DFT results

Al2O3–Ta2O5 glass (84 mol% Al2O3, 16 mol% Ta2O5) by DFT-r2SCAN (remark: a learned potential made the glass) → static dielectric constant 10.829
tetragonal zircon bismuth vanadate, Mg incorporated on the Bi sublattice (Mg_Bi), 1 out of 6 by optB88-vdW (remark: doubtful: it includes the strain energy of another functional's geometry) → substitution energy -0.76 eV